Simulation summary

Task: estimate the PET-OMAD-S (machine-learned potential) result for TiSiO4 (P2/c).
Answer: lowest q = 0 optical phonon frequency ν_opt (minus sign if imaginary) 172.9 1/cm, orientation-averaged linear thermal expansion coefficient α_L(300 K) 5.842 ×10⁻⁶ K⁻¹, Grüneisen γ(300 K) 1.421, isobaric heat capacity C_p at T = 300 K 101.10 J/(mol K) and 298.15 K entropy 73.74 J/(mol K)

Task: estimate the PET-OMAD-S (machine-learned potential) result for InAl3N3As (Pm).
Answer: lowest q = 0 optical phonon frequency ν_opt (minus sign if imaginary) 86.42 1/cm, orientation-averaged linear thermal expansion coefficient α_L(300 K) 5.345 ×10⁻⁶ K⁻¹, Grüneisen γ(300 K) 0.922, isobaric heat capacity C_p at T = 300 K 150.88 J/(mol K) and 298.15 K entropy 152.00 J/(mol K)

Task: estimate the r2SCAN result for ordered Ge0.5Si0.5O2 (Cmmm).
Answer: lowest q = 0 optical phonon frequency ν_opt (minus sign if imaginary) 196.0 1/cm, orientation-averaged linear thermal expansion coefficient α_L(300 K) 4.280 ×10⁻⁶ K⁻¹, Grüneisen γ(300 K) 1.196, isobaric heat capacity C_p at T = 300 K 46.17 J/(mol K) and 298.15 K entropy 31.86 J/(mol K)

Task: estimate the PBEsol result for ordered Sc0.5In0.25Ga0.25N (R-3m).
Answer: lowest q = 0 optical phonon frequency ν_opt (minus sign if imaginary) 90.89 1/cm, orientation-averaged linear thermal expansion coefficient α_L(300 K) 9.911 ×10⁻⁶ K⁻¹, linear thermal expansivity normal to the c-axis at 300 K 9.726 ×10⁻⁶ K⁻¹, linear thermal expansion coefficient parallel to the c axis at 300 K 10.28 ×10⁻⁶ K⁻¹, Grüneisen γ(300 K) 2.064 and isobaric heat capacity C_p at T = 300 K 40.38 J/(mol K)

Task: estimate the PBEsol result for Li2PdAl (F-43m).
Answer: lowest q = 0 optical phonon frequency ν_opt (minus sign if imaginary) 204.7 1/cm, orientation-averaged linear thermal expansion coefficient α_L(300 K) 16.87 ×10⁻⁶ K⁻¹, Grüneisen γ(300 K) 1.456, isobaric heat capacity C_p at T = 300 K 88.28 J/(mol K) and 298.15 K entropy 99.24 J/(mol K)

Task: estimate the PBEsol result for LaO2 (C2/m).
Answer: lowest q = 0 optical phonon frequency ν_opt (minus sign if imaginary) 102.8 1/cm, orientation-averaged linear thermal expansion coefficient α_L(300 K) 9.265 ×10⁻⁶ K⁻¹, Grüneisen γ(300 K) 1.569, isobaric heat capacity C_p at T = 300 K 63.42 J/(mol K) and 298.15 K entropy 71.46 J/(mol K)

Task: estimate the r2SCAN result for Sc2YN3 (P21/m).
Answer: lowest q = 0 optical phonon frequency ν_opt (minus sign if imaginary) 142.8 1/cm, orientation-averaged linear thermal expansion coefficient α_L(300 K) 8.177 ×10⁻⁶ K⁻¹, Grüneisen γ(300 K) 1.815, isobaric heat capacity C_p at T = 300 K 119.22 J/(mol K) and 298.15 K entropy 105.54 J/(mol K)

Task: estimate the r2SCAN result for TaW (P4/nmm).
Answer: lowest q = 0 optical phonon frequency ν_opt (minus sign if imaginary) 120.1 1/cm, orientation-averaged linear thermal expansion coefficient α_L(300 K) 5.200 ×10⁻⁶ K⁻¹, Grüneisen γ(300 K) 1.657, isobaric heat capacity C_p at T = 300 K 48.96 J/(mol K) and 298.15 K entropy 69.72 J/(mol K)

Q: What does PET-OMAD-S (machine-learned potential) give for GaSb (R-3m)?
A: The lowest q = 0 optical phonon frequency ν_opt (minus sign if imaginary) is 31.21 1/cm, the orientation-averaged linear thermal expansion coefficient α_L(300 K) is 5.940 ×10⁻⁶ K⁻¹, the linear thermal expansivity normal to the c-axis at 300 K is 15.06 ×10⁻⁶ K⁻¹, the linear thermal expansion coefficient parallel to the c axis at 300 K is -12.29 ×10⁻⁶ K⁻¹, the Grüneisen γ(300 K) is 0.598 and the isobaric heat capacity C_p at T = 300 K is 47.94 J/(mol K).
As measured, GaSb (F-43m) has a Grüneisen parameter of 0.75 (high-temperature value, thermal expansion) and a heat capacity of 47.61 J/(mol K). As measured, GaSb (cubic, F-43m) has a linear thermal expansion coefficient of 6.1 10⁻⁶/K (single crystal, 300 K). As measured, GaSb (zincblende, F-43m) has a linear thermal expansion coefficient of 6.02 10⁻⁶/K (300 K).

Task: estimate the PBEsol result for NbCoSi (F-43m).
Answer: lowest q = 0 optical phonon frequency ν_opt (minus sign if imaginary) 292.8 1/cm, orientation-averaged linear thermal expansion coefficient α_L(300 K) 5.736 ×10⁻⁶ K⁻¹, Grüneisen γ(300 K) 1.453, isobaric heat capacity C_p at T = 300 K 65.25 J/(mol K), 298.15 K entropy 65.64 J/(mol K) and refractive index difference n_e − n_o 0.000

Q: What does r2SCAN give for SrScCuTe3 (Cmcm)?
A: The lowest q = 0 optical phonon frequency ν_opt (minus sign if imaginary) is 41.88 1/cm, the orientation-averaged linear thermal expansion coefficient α_L(300 K) is 16.82 ×10⁻⁶ K⁻¹, the Grüneisen γ(300 K) is 1.533, the isobaric heat capacity C_p at T = 300 K is 148.86 J/(mol K) and the 298.15 K entropy is 260.28 J/(mol K).

Task: estimate the PET-OMAD-S (machine-learned potential) result for SbInSe2 (R-3m).
Answer: lowest q = 0 optical phonon frequency ν_opt (minus sign if imaginary) 64.09 1/cm, orientation-averaged linear thermal expansion coefficient α_L(300 K) 11.88 ×10⁻⁶ K⁻¹, Grüneisen γ(300 K) 1.142, isobaric heat capacity C_p at T = 300 K 99.16 J/(mol K) and 298.15 K entropy 189.56 J/(mol K)